{"formula": "BST50", "sg": "Fm-3m", "xc": "DFT-PBEsol", "formation enthalpy [eV per atom]": -3.2}
{"formula": "Sn4Ge5Si5", "sg": "R3m", "case": "(0001) plane strained biaxially by -1%", "xc": "DFT (r2SCAN)", "volume [Å^3/atom]": 25}
{"formula": "intermetallic AgAuSn4", "sg": "I-4m2", "xc": "DFT (r2SCAN)", "ωp [eV]": 7.24, "Fermi velocity vF (rms) [×10⁵ m/s]": 10.6, "ρ0λ product [×10⁻¹⁶ Ω m²]": 10.2, "smallest principal plasma frequency [eV]": 7.19, "maximum plasma frequency [eV]": 7.33, "resistivity scaling figure of merit ρλ for the best axis [×10⁻¹⁶ Ω m²]": 9.57}
{"formula": "LiPd4In", "sg": "F-43m", "xc": "TM", "D(E) averaged from about 0.4 eV below to about 0.4 eV above EF [states/eV per atom]": 0.617}
{"formula": "TaCo2P2", "sg": "P-3m1", "case": "on the lattice of ZrCo2P2", "xc": "DFT-PBEsol", "bulk resistivity × MFP, c direction [10⁻¹⁶ Ω m²]": 11.37}
{"formula": "Na2Y2B2TeO10", "sg": "P21/c", "xc": "DFT (r2SCAN)", "yttrium 4d occupation number per atom": 1.1, "VBM-referenced center of mass of the occupied Y 4d partial DOS [eV]": -2.71, "boron 2p occupation number per atom": 1.0, "VBM-referenced center of mass of the occupied B 2p partial DOS [eV]": -4.04, "tellurium 5s occupation number per atom": 0.7, "VBM-referenced center of mass of the occupied Te 5s partial DOS [eV]": -9.48}
{"formula": "calcium pyroniobate", "sg": "Cmc2_1", "case": "holes", "xc": "HSE06+SOC", "largest ratio of power factor to scattering time at 300 K [×10¹⁰ W/(m K² s)]": 11, "largest ratio of power factor to scattering time at 600 K [×10¹⁰ W/(m K² s)]": 18, "largest ratio of power factor to scattering time at 900 K [×10¹⁰ W/(m K² s)]": 23}
{"formula": "C8H4BrNO3", "sg": "Pna2_1", "xc": "r2SCAN+rVV10", "carbon 2p occupation number per atom": 2.4, "VBM-referenced center of mass of the occupied C 2p partial DOS [eV]": -5.33, "hydrogen 1s occupation number per atom": 0.6, "VBM-referenced center of mass of the occupied H 1s partial DOS [eV]": -6.37, "oxygen 2p occupation number per atom": 4.3, "VBM-referenced center of mass of the occupied O 2p partial DOS [eV]": -3.93}
{"formula": "yttrium silver gold telluride Y2AgAuTe", "sg": "Amm2", "xc": "DFT (r2SCAN)", "D(E) averaged from about 0.4 eV below to about 0.4 eV above EF [states/eV per atom]": 0.806, "highest zone-center phonon frequency of the computed cell [cm-1]": 204.1, "enthalpy of mixing ΔH_mix from the P-6m2 end members Y2Ag2Te and Y2Au2Te [meV per atom]": -3.823}
{"formula": "barium niobium oxide BaNbO3", "sg": "P6_3/mmc", "xc": "hybrid DFT (HSE06)", "ε∞": 5.60, "n": 2.37, "birefringence Δn": 0.537, "optical reflectivity at photon energies below Eg": 0.165, "electronic polarizability [Å³ per formula unit]": 10.5}
{"formula": "lead indium aluminum chloride PbInAlCl6", "sg": "P312", "xc": "r2SCAN+rVV10 shifted to the HSE06 gap", "optical absorption edge at 1 μm⁻¹ (direct transitions only) [eV]": 4.16, "calculated absorption threshold measured from the band-gap energy [eV]": 0.18, "optical absorption edge at 10 μm⁻¹ (direct transitions only) [eV]": 4.33, "coefficient of direct absorption for 589 nm light [per μm]": 0.00, "ideal solar cell efficiency for a 0.5 μm thick absorber with direct absorption only [%]": 0.0}
{"formula": "potassium lutetium sulfide KLu5S8", "sg": "C2/m", "xc": "hybrid DFT (HSE06)", "calculated band gap Eg [eV]": 3.0}